Computed values

r²SCAN+rVV10 shifted to the HSE06 gap gives Pb<sub>3</sub>CdSe<sub>4</sub> [R-3m] a refractive index at 589 nm (across c) of 5.38 and a refractive index at 589 nm (along c) of 5.25.